First-principles data

We ran r2SCAN+rVV10 on IrRb2Cl6 (#225) and found that its net moment per formula unit is 1.00 μB.
When ULi2Cl6 (#162) is calculated with DFT (r2SCAN) (remark: the magnetic order is undecided), the net magnetisation per formula unit is 2.00 μ_B.
We ran DFT (r2SCAN) on Sn2Hf2Sc (#127) and found that its magnetic moment is 0.63 μB/formula unit.
We ran DFT (r2SCAN) on Cs3OCl (#148) and found that its magnetic moment is 0.00 μB/formula unit.
When SrCaSn (Pnma) is calculated with r2SCAN+rVV10, the net magnetic moment is 0.00 μB/formula unit.
When Zr7Al2MgN11 (#8) is calculated with DFT (r2SCAN), the total spin moment per formula unit is 0.00 μB.
When NiCo5Pt8Fe2 (#121) is calculated with DFT-LDA (remark: another spin order may be lower), the total magnetic moment is 17.25 μB/formula unit.
When Ta5As4 (#87) is calculated with r2SCAN+rVV10, the magnetic moment is 0.00 μB/formula unit.